Computed values

r2SCAN meta-GGA predicts that MoCr5Ir6 intermetallic (space group Immm, no. 71) has a cell volume of 332.4 Å³, a number of atoms in the cell of 24 and a volume per atom of 13.85 Å³. PET-MAD-S 1.6 (machine-learned potential) gives silver aluminium diselenide (AgAlSe2) (space group P6_3/mmc, no. 194) a cell volume V of 185.8 Å³ and a number of formula units Z of 2. r2SCAN+rVV10 predicts that Tl3CuIn4Se8 (space group P21) has a unit cell volume (Z = 2) of 887.7 Å³. HSE06 hybrid DFT gives V6MnCo intermetallic (space group Cmmm, no. 65) a conventional cell volume of 577.4 Å³ and a number of atoms in the cell of 48. MACE-MPA-0 (machine-learned potential) predicts that Sc2TiIn3 intermetallic (space group P4/mmm, no. 123) has a cell volume V of 128.1 Å³ and a number of atoms in the cell of 6. DFT (PBEsol) gives L11 PtCo a volume of the conventional unit cell (hexagonal axes, Z = 3) of 78.35 Å³ and a volume per atom of 13.06 Å³. r2SCAN meta-GGA gives zirconium molybdenum nitride (ZrMo2N3) (space group P4/mmm, no. 123) a cell volume V of 129.2 Å³ and a number of formula units Z of 2. r2SCAN meta-GGA predicts that Bi5Sn2Ga2Zn2Sb (space group C2, no. 5) has a volume of the conventional unit cell (24 atoms) of 800.6 Å³.